First-principles data

- LiCaAlF<sub>6</sub> [P-31c]: DFT-HSE06 ΔH<sub>f</sub> -3.74 eV/atom